Calculated properties

formula, symmetry, method, result
PaYNa2Se4, P2/m, r2SCAN+rVV10, unit cell volume (Z = 1) 203.6 Å³
PtRu, P-6m2, r²SCAN, volume of the conventional unit cell 28.94 Å³; number of atoms in the cell 2; volume per atom 14.47 Å³
Y2Tl2S3O, Pm, PBEsol, unit-cell volume (Z = 1) 188.9 Å³; volume per atom 23.61 Å³
SnNi2Ga2, P4/mbm, SevenNet-0 (machine-learned potential), unit cell volume (Z = 2) 150.0 Å³; volume per atom 15.00 Å³
Gd8Bi2O15, P-3m1, r²SCAN, cell volume V 360.8 Å³; number of atoms in the cell 25
Rh2In5, C2/m, rev-vdW-DF2, unit cell volume 288.0 Å³; number of formula units Z 2
In3HgZn2Ba6, Immm, PBEsol, conventional cell volume (24 atoms) 833.1 Å³
AlNb2Zr, P4/mmm, WC, unit cell volume (Z = 1) 72.51 Å³
La3Cu2S6, I4/mmm, r²SCAN, cell volume V (22 atoms) 477.6 Å³
TaNaO3, Cmcm, r²SCAN, unit-cell volume 470.8 Å³; number of atoms in the cell 40
V4O3F9, P1, r2SCAN+U, unit cell volume (16 atoms) 200.8 Å³; volume per atom 12.55 Å³
HfWS3Se, P3m1, rev-vdW-DF2, unit-cell volume (6 atoms) 123.9 Å³
VCuAs, P4/nmm, HSE06, conventional cell volume 84.77 Å³; number of formula units Z 2
bct Sn, I4/mmm, TPSS, unit cell volume 53.88 Å³; number of atoms in the cell 2
Ta4HfSb4, I4/m, PET-MAD-S 1.6 (machine-learned potential), unit-cell volume 386.3 Å³; number of atoms in the cell 18; volume per atom 21.46 Å³
Zn4Cd3S5Se2, R3m, MACE-MPA-0 (machine-learned potential), unit cell volume (hexagonal axes) 993.1 Å³; number of atoms in the cell 42; volume per atom 23.65 Å³
Ti8V15O56P, R3, r²SCAN, unit cell volume (hexagonal axes) 3650 Å³; number of formula units Z 3
Ba3NBi, Pm-3m, r²SCAN, unit cell volume (5 atoms) 170.3 Å³; volume per atom 34.07 Å³
ZrSrF6, Fm-3m, r²SCAN, unit cell volume 696.3 Å³; number of formula units Z 4; volume per atom 21.76 Å³
Sc3SrAs3, Pnma, r²SCAN, cell volume (Z = 4) 687.7 Å³
AlAgSSe, Cc, PET-OMat-S (machine-learned potential), conventional cell volume (16 atoms) 373.6 Å³; volume per atom 23.35 Å³
Ag4Au5Pd, Cmmm, HSE06, unit-cell volume 345.1 Å³; number of formula units Z 2; volume per atom 17.26 Å³
RhMoSr2O6, R-3, r²SCAN, unit cell volume (hexagonal axes) 374.7 Å³; number of atoms in the cell 30
PtZrPb3Se7, I4mm, PBE, cell volume 691.9 Å³; number of formula units Z 2